Calculated properties

r²SCAN predicts that tetragonal InCu2Ni [#123] has a unit cell volume of 53.58 Å³, a number of atoms in the cell of 4 and a volume per atom of 13.40 Å³. r²SCAN gives tetragonal PbZrY [#129] a volume of the conventional unit cell of 161.5 Å³ and a number of atoms in the cell of 6. PBEsol gives tetragonal HfAgBaNaS4 [#113] a volume of the unit cell of 398.3 Å³ and a number of formula units Z of 2. PBEsol gives orthorhombic MoTiHf2N2 [#38] a unit cell volume (Z = 2) of 161.6 Å³ and a volume per atom of 13.46 Å³. r²SCAN predicts that Hf2NiRh4Pt [P4/mmm] has a cell volume V of 118.5 Å³ and a number of formula units Z of 1. PBEsol gives sphalerite zinc selenide a unit cell volume (8 atoms) of 179.2 Å³ and a volume per atom of 22.40 Å³. r2SCAN+rVV10 gives La3NbSb5 [P63/mcm] a volume of the unit cell (18 atoms) of 497.5 Å³ and a volume per atom of 27.64 Å³. PBE predicts that MgHfSi [P63/mmc] has a cell volume (6 atoms) of 107.1 Å³ and a volume per atom of 17.85 Å³.